DFT results

Ir2RhCu [Pmm2] by PBEsol → lowest optical phonon at the zone centre (negative if imaginary) 126.2 cm⁻¹, electron-phonon coupling constant λ 0.337, electrons' mean free path at 300 K 5.914 nm